[r2SCAN with HSE06 band edges] CuGa2 on InAlAs2(110) (remark: this method failed its lab check): n-SBH = 0.67 eV, p-SBH = 0.69 eV